Formula  Space group  System  Method  Result
orthorhombic SrGeSe2  Pmc2_1, #26  -  r²SCAN+rVV10  ratio of bulk modulus to shear modulus 1.58; longitudinal wave velocity 3.95 km/s; transverse sound velocity 2.32 km/s; average speed of sound 2.57 km/s; Debye temperature θD 259 K; κ_min 0.55 W/(m K)
tetragonal lanthanum vanadate  I4_1/amd, #141  -  PBE0  calculated smallest direct gap 5.47 eV; crystal density 4.64 g/cm^3
C10H18N8NiO2  P-1  -  HSE06  calculated smallest direct gap 3.09 eV; calculated band gap including spin-orbit coupling 2.95 eV
tetragonal Nb3B2  P4/mbm, #127  -  PBEsol  formation energy per atom -0.70 eV atom⁻¹
orthorhombic Ti5Ir6Cu  Immm, #71  -  MACE-MPA-0 (machine-learned potential)  formation energy per atom -0.78 eV atom⁻¹
monoclinic BaPt2As2  P2_1/m, #11  -  r²SCAN  density of states at the Fermi energy 0.56 per eV per atom
trigonal Mn3Co6Ge2P  P-3m1, #164  double counting: fixed, kelvin: 600  r²SCAN+DMFT at 600 K with a fixed double counting  magnetic-ion share of the DMFT DOS at the gap edge where that share is smaller (0 if gapless or if a wide band sets the gap) 0.00 %
cubic CaAlNi4  F-43m, #216  -  PBEsol+SOC  density of electronic states g(E) within roughly 0.2 eV on either side of the Fermi level 0.768 states/eV per atom
ScTaS4  P2/m  +2.4% biaxial strain in the (100) plane  MGGAC  calculated VBM–CBM gap 0.70 eV
Mn3Au  P4/mmm  double counting: fixed, kelvin: 600  PBEsol+DMFT at 600 K with a fixed double counting, paramagnetic  DMFT-calculated electronic gap of the paramagnet 0.0 eV; DMFT long-time local moment along one axis in the paramagnetic state, maximum over sites 3.70 μB; maximum DMFT instantaneous local moment √⟨m_z²⟩ 3.83 μB
monoclinic La2GdB10O19  C2, #5  -  HSE06  calculated VBM–CBM gap 2.73 eV
hexagonal Sc3Pt2Ga3 (10-10) surface  P-62m, #189  t_film = 6.1 Å  r²SCAN  surface energy 1.67 J/m2
monoclinic Ag3MnO4  C2/c, #15  -  r²SCAN+U  formation energy per atom -0.71 eV atom⁻¹
cubic HfTiMo2  Fm-3m, #225  -  r²SCAN  volume per atom 16.9 A^3/atom
monoclinic La2Ru3B5  C2, #5  -  r²SCAN  real part of the dielectric function at 633 nm 7.2; dielectric loss factor ε″ at 633 nm wavelength 17
I4/mmm Ca4P2O(001) on I23 Bi12SiO20(100)  -  -  r²SCAN+rVV10 with HSE06 band edges  valence band offset (Ca4P2O relative to Bi12SiO20) 1.75 eV